Calculated properties

Cs2CuCl7 (I4/mmm) by DFT-HSE06 => computed least direct gap 1.77 eV, computed band gap with spin-orbit coupling 1.76 eV
SrPbMnCl6 (P-31c) by DFT-HSE06 => computed least direct gap 4.68 eV, computed band gap with spin-orbit coupling 3.81 eV